Calculated properties

Within r²SCAN, Ti₃Au (P4/mmm) (remark: without LO-TO splitting) is found to have a highest optical phonon frequency at Γ of 272 cm-1.
BaSrHf3Se8 (Cm) (on the lattice of BaSrHf3S8) was studied in HSE (remark: without LO-TO splitting), where its highest optical phonon frequency at Γ equals 245 cm-1.